r²SCAN gives orthorhombic SnCaS2 (Imma) an energy relative to the P4/mmm order of 23.33 meV/atom.